First-principles data

monoclinic WCaSr2O6 / r2SCAN+D4 / conventional cell volume (20 atoms) 275.4 Å³
Mg29O28 (P4/mmm) / r2SCAN / unit-cell volume 606.5 Å³ / number of atoms in the cell 57